DFT results

r²SCAN with HSE06 band edges gives substitutional oxygen on the arsenic site in distorted antiperovskite Ca3AsN a no-phonon line energy for hole trapping by the defect in charge state 0 of 1.12 eV, a relaxation energy E_rel (hole capture, initial charge 0) of 0.63 eV, a ⟨ħω⟩ (h⁺ capture, initial q = 0) of 34 meV, a lower limit of the Huang-Rhys parameter for hole capture at q = 0 of 18.6, a classical barrier ΔEb for non-radiative hole capture in the 0 charge state of 0.09 eV and a PL band maximum ħω_max for radiative capture of a VBM hole in charge state 0 of 0.49 eV. r²SCAN+rVV10 with HSE06 band edges gives a vacancy on the selenium sublattice in SbAsSe3 [Pnma, #62] (on the 4c site with fractional coordinates (0.5, 0.25, 0.12)) a zero-phonon line (ZPL) for electron capture at q = -1 of 0.70 eV, a Franck–Condon shift for electron capture at charge -1 of 0.88 eV, a ⟨ħω⟩ (e⁻ capture, initial q = -1) of 6 meV, a HR factor S, lower limit (e⁻ capture, charge state -1) of 135.4 and a classical NMP barrier (e⁻ capture, initial charge state -1) of 0.01 eV. r²SCAN with HSE06 band edges gives substitutional manganese on the scandium site in BaAgScS3 [Pnma, #62] a zero-phonon line (ZPL) for electron capture at q = 0 of 1.36 eV. r²SCAN with HSE06 band edges predicts that the nitrogen self-interstitial in InAlN2 [I-42d, #122] (remark: further charges may be stable) has a zero-phonon line (ZPL) for electron capture at q = +2 of 1.78 eV, a Franck–Condon shift for electron capture at charge +2 of 0.70 eV, a ⟨ħω⟩ (e⁻ capture, initial q = +2) of 125 meV, a HR factor S, lower limit (e⁻ capture, charge state +2) of 5.6, a classical NMP barrier (e⁻ capture, initial charge state +2) of 0.41 eV and a peak emission energy Eem for electron capture at charge +2 (if radiative) of 1.08 eV.